Calculations on conduction electrons in orthorhombic PdTmAs (Pnma, #62) with r²SCAN + SOC (remark: The undoped crystal's own electrons and holes change the coefficient by 10 μV/K or more up to 10¹⁹ per cm³ at 300 K, up to 10²⁰ at 600 K and up to 10²⁰ at 900 K, and the second set's often at heavier doping and lower temperature too. Those values hang on the gap, and on giving electrons and holes the same relaxation time. r2SCAN usually makes a gap too narrow. In the DFT code and without spin-orbit coupling, HSE06 gives these bands no gap) yield a thermopower S with 1e+18 carriers/cm³ at room temperature of -12 uV/K, a thermopower S with 1e+19 carriers/cm³ at room temperature of -108 uV/K, a thermopower S with 1e+20 carriers/cm³ at room temperature of -108 uV/K and a thermopower S with 1e+21 carriers/cm³ at room temperature of -45 uV/K.

Calculations on Nb2CS MAX phase (P63/mmc) with DFT (r2SCAN) yield a mass per unit volume of 6.91 g cm⁻³, a signed distance to the hull of all other phases (positive above) of 17 meV per atom, a cohesive energy per atom of 6.80 eV/atom and a N(EF) of 0.44 per eV per atom.

Calculations on monoclinic CoSc2La (C2/m, #12) with DFT (r2SCAN) yield a mean atomic volume of 24 A^3/atom.

Calculations on the (0 1 0) surface of orthorhombic Zn8K16OTe15 (Pmn21, #31) with RPBE (remark: relaxed again to a volume 13% larger than its try's) yield an Ead of H using RPBE of 1.34 eV.

With DFT (r2SCAN), we obtain for a H interstitial (H_i) in orthorhombic IrGe (Pnma, #62) a binding energy for single-H insertion of -0.48 eV, a volume change on inserting one H atom of 3.5 Å³ and a change in total magnetization of the cell upon insertion of one H atom of 0.00 Bohr magnetons.

Calculations on ZrH on GaN(10-10) with DFT (r2SCAN) yield a specific interface energy γi of -0.96 J/m2.

With DFT (r2SCAN), we obtain for cubic Ir4MgSc (F-43m, #216) an imaginary part of the interband dielectric function at 0.5 eV of 86, an imaginary part of the interband dielectric function at 0.75 eV of 80, an imaginary part of the interband dielectric function at 1 eV of 56, an imaginary part of the interband dielectric function at 1.25 eV of 47, an imaginary part of the interband dielectric function at 1.5 eV of 47 and an imaginary part of the interband dielectric function at 2 eV of 51.

With DFT (r2SCAN), we obtain for monoclinic Al2Ag4Ba3 (C2/m, #12) a density of states at the Fermi level of 0.51 per eV per atom.

Calculations on rhombohedral Ti3Mn3S8 (R-3m, #166) with DFT (r2SCAN) yield a density of states at the Fermi level of 0.29 per eV per atom.

Calculations on 2H-CuAlO2 (P63/mmc) (+2.4% uniaxial strain along [11-20], other dimensions held) with G0W0+BSE (remark: doubtful: the reference from which the result counts may be unsound) yield a binding energy of the lowest zero-momentum exciton of 0.642 eV.

Calculations on orthorhombic PdNiTe2 (Immm, #71) with r²SCAN+rVV10 yield a N(EF) with SOC of 0.40 per eV per atom.

With DFT (r2SCAN), we obtain for orthorhombic RhNdSe3 (Cmcm, #63) a formation enthalpy of -1.3 eV/atom.

Calculations on cubic CdNi4Y (F-43m, #216) with DFT (r2SCAN) yield an imaginary part of the interband dielectric function at 0.5 eV of 61, an imaginary part of the interband dielectric function at 0.75 eV of 72, an imaginary part of the interband dielectric function at 1 eV of 48, an imaginary part of the interband dielectric function at 1.25 eV of 41, an imaginary part of the interband dielectric function at 1.5 eV of 34 and an imaginary part of the interband dielectric function at 2 eV of 17.

Calculations on Co at infinite dilution in tetragonal tetrapalladium sulfide (P-421c, #114) with DFT (r2SCAN) (remark: it replaces Pd) yield a solution enthalpy at the solid solubility limit of 0.59 eV, a solute misfit volume of -2.3 Å³ per solute atom and an impurity moment μ_imp of 2.0 Bohr magnetons.

Calculations on beta-Al2TiO5 (Cmcm) with r²SCAN+rVV10 yield a bulk modulus of 206 GPa.

With r²SCAN+U, we obtain for EuRhGe3 (I4mm) an avg. spin mag. moment per Eu (own + induced) of 6.98 Bohr magnetons.